DFT results

Ba2InNbO6 (Fm-3m) by HSE06 => heat of formation -2.7 eV/atom
Zr2TiN3 (I4/mmm) by PBEsol => heat of formation -1.9 eV/atom
K2BaCdAs2 (Pmc21) by r2SCAN => heat of formation -0.8 eV/atom
NbTaBaO6 (P-3) by PBEsol => heat of formation -3.0 eV/atom